With r2SCAN+SOC, we obtain for Mo4Si2CN in P-3m1, No. 164 an average volume per atom of 13 Å^3/atom.